monoclinic gold chromium selenide (AuCrSe4) [P2/m, no. 10] | r2SCAN | energy above the convex hull 0.0 meV per atom | energy of cohesion 3.25 eV atom⁻¹ | mass per unit volume 6.89 g cm⁻³ | E_form (SOC) -0.413 eV atom⁻¹
cubic MgNbIrNi intermetallic [F-43m, no. 216], cobalt at the iridium position, 1 in 8 | AM05 (remark: doubtful: it includes the strain energy of another functional's geometry) | substitutional energy 1.00 eV
Ti2Cu3 on top of Si (111) | r2SCAN | energy per unit interface area -0.36 J/m²
triclinic yttrium nickel chromium oxide (Y4NiCr3O12) [P-1, no. 2] | r2SCAN+U | average nickel spin moment with its induced spin polarisation included 2 Bohr magnetons
orthorhombic SnGe2TeSe2 [Cmc21, no. 36] | r2SCAN+rVV10 | Te 5s orbital occupancy per atom 1.7 | occupied Te 5s band centre relative to the VBM -11.80 eV | Te 5p orbital occupancy per atom 4.2 | occupied Te 5p band centre relative to the VBM -3.45 eV | Se 4p orbital occupancy per atom 4.4 | occupied Se 4p band centre relative to the VBM -3.60 eV
Ba2SnTe3 [P-3m1] | r2SCAN+rVV10 | Ba-projected mean phonon frequency 83 cm⁻¹ | Sn-projected mean phonon frequency 58 cm⁻¹ | Te-projected mean phonon frequency 81 cm⁻¹
YAl3S6 [Pa-3] | r2SCAN+rVV10 | net magnetic moment μ 0.00 μB/atom
monoclinic Ag2SbTeS4 [C2/c, no. 15] | r2SCAN | calculated fundamental gap including spin–orbit effects 0.00 eV
ZrRh2Si2 [I4/mmm] | r2SCAN | maximum ρλ over the transport axes 17.0 ×10⁻¹⁶ Ω m²
tetragonal TiTaPdAu intermetallic [P4mm, no. 99] | r2SCAN | Ti 3d orbital occupancy per atom 2.9 | EF-referenced center of mass of the occupied Ti 3d partial DOS -1.97 eV | Ta 5d orbital occupancy per atom 3.9 | EF-referenced center of mass of the occupied Ta 5d partial DOS -2.45 eV | Pd 4d orbital occupancy per atom 9.2 | EF-referenced center of mass of the occupied Pd 4d partial DOS -3.82 eV
tetragonal copper indium aluminum telluride (Cu2InAlTe4) [I-42m, no. 121], indium-on-aluminum antisite defect, in the growth that favours it most | r2SCAN+rVV10 with HSE06 band edges | defect formation energy with EF halfway between the VBM and CBM 0.06 eV
C15H15N3OS [P-1] | r2SCAN+rVV10 | density of states effective mass for electrons 4.0 m0 | CB effective density of states at 300 K 2e+20 cm^-3 | energy difference between the first and second conduction bands 0.01 eV | effective mass (holes) 18 m0 | valence-band density-of-states effective mass 13 m0 | 300 K effective density of valence-band states NV 1.1e+21 cm^-3
orthorhombic rubidium thorium selenide (RbTh2Se6) [Immm, no. 71] | r2SCAN+rVV10 | elastic stiffness C11 101 GPa | elastic stiffness C12 24.6 GPa | elastic stiffness C13 26.5 GPa | elastic stiffness C22 128 GPa | elastic stiffness C23 22.3 GPa | elastic stiffness C33 49.0 GPa
tetragonal PdBi4 intermetallic [P4/nbm, no. 125] | r2SCAN+rVV10 | elastic stiffness C11 110 GPa | elastic stiffness C12 49.9 GPa | elastic stiffness C13 55.5 GPa | elastic stiffness C33 63.9 GPa | elastic stiffness C44 6.7 GPa | elastic stiffness C66 26.7 GPa
tetragonal MgPdPtZn intermetallic [I-4m2, no. 119] | r2SCAN | elastic stiffness C11 219 GPa | elastic stiffness C12 107 GPa | elastic stiffness C13 127 GPa | elastic stiffness C33 172 GPa | elastic stiffness C44 85.0 GPa | elastic stiffness C66 81.0 GPa
hexagonal hafnium gallium carbide (Hf3GaC2) [P63/mmc, no. 194] | r2SCAN | shear modulus of elasticity 130 GPa | Young's modulus 311 GPa
tetragonal lutetium iron cobalt carbide (Lu3FeCo2C3) [P42/mmc, no. 131] | r2SCAN | mass per unit volume 9.39 g cm⁻³ | energy relative to competing phases 40 meV per atom | energy of cohesion 5.91 eV atom⁻¹ | N(EF) 0.47 per eV per atom
trigonal barium silver sulfide (BaAg2S2) [P-3m1, no. 164], positive charge carriers (holes) | r2SCAN + SOC | Seebeck coefficient at 300 K and a carrier concentration of 1e+18 cm⁻³ 560 μV K⁻¹ | Seebeck coefficient at 300 K and a carrier concentration of 1e+19 cm⁻³ 364 μV K⁻¹ | Seebeck coefficient at 300 K and a carrier concentration of 1e+20 cm⁻³ 185 μV K⁻¹ | Seebeck coefficient at 300 K and a carrier concentration of 1e+21 cm⁻³ 94 μV K⁻¹
tetragonal Cs2SeBr4Cl2 [I4/mmm, no. 139] | r2SCAN+rVV10 | Cs-projected mean phonon frequency 55 cm⁻¹ | Se-projected mean phonon frequency 178 cm⁻¹ | Br-projected mean phonon frequency 95 cm⁻¹ | Cl-projected mean phonon frequency 144 cm⁻¹
hexagonal Ti2PtCuAl2 intermetallic [P-6m2, no. 187], -0.8% uniaxial strain along [1-100] | r2SCAN | volume 14.9 Å³/atom
tetragonal Mg5PdIn2 intermetallic [I4/mmm, no. 139] | r2SCAN | orbital-resolved DOS at EF for Pd 4d (eV⁻¹ per Pd atom) 0.13 | orbital-resolved DOS at EF for In 5s (eV⁻¹ per In atom) 0.098 | orbital-resolved DOS at EF for In 5p (eV⁻¹ per In atom) 0.36
monoclinic Ba3SrN2F2 [Cm, no. 8], neutral strontium vacancy, Sr-rich | r2SCAN | energy of formation with atoms fixed at their unrelaxed positions 5.44 eV | net moment change 2 Bohr magnetons
NaScO2 (0001)/CuAlSe2 (101) junction | r2SCAN+rVV10 | work of separation 0.283 J/m² | minimum interfacial distance 2.94 Å | interface dipole -2.00 eV
monoclinic Li6B4O9 [P21/c, no. 14] | HSE06 | calculated smallest valence-to-conduction band separation at the same k-point 6.90 eV | calculated fundamental gap including spin–orbit effects 6.87 eV